Computed values

At the r2SCAN+U level, CoLiCs2O4 (Fddd) shows a Bader volume averaged over Cs sites of 35.3 Å3, a Bader volume averaged over Li sites of 2.8 Å3, a Bader volume averaged over Co sites of 9.1 Å3 and a Bader volume averaged over O sites of 18.6 Å3.
According to DFT (r2SCAN), Al3Ti5 (Cmmm) has a Bader volume averaged over Ti sites of 14.0 Å3 and a Bader volume averaged over Al sites of 20.3 Å3.